Calculated properties

We ran HSE06 on amorphous Al29Si28Y26Ta17 oxide (remark: a learned potential made the glass) and found that its computed band gap Eg including band-tail states is 5.227 eV.

We ran HSE06 on amorphous 62.1SiO2·22.1Al2O3·15.9Y2O3 (remark: a learned potential made the glass) and found that its computed band gap Eg including band-tail states is 5.723 eV.